r2SCAN+rVV10 predicts that Rb4NpPu3S8 (space group R-3m) has an electron effective mass m* of 13.00 mₑ.
DFT (r2SCAN) gives orthorhombic Cu5Mg3 (space group #65) an average Bader volume of Mg of 5.6 Å^3 and an average Bader volume of Cu of 19.1 Å^3.
DFT (r2SCAN) gives amorphous Ni64B36 (remark: a learned potential made the glass) a harmonic cV at 500 K of 0.553 kJ/(kg K) and a harmonic cV at 600 K of 0.567 kJ/(kg K).
r2SCAN+rVV10 gives orthorhombic RhScP (space group #62) a shear modulus of 97 GPa and a Young modulus of 247 GPa.